Within PET-OMat-S (machine-learned potential), NaMgSbO4 (I-4) (at 20 GPa) is found to have a lowest optical phonon at the zone centre (negative if imaginary) of 160.0 cm⁻¹. Pb$_7$S$_5$Se$_2$ (R$\bar{3}$m, rhombohedral) was studied in DFT (PBEsol), where its lowest optical phonon at the zone centre (negative if imaginary) equals 25.80 cm⁻¹.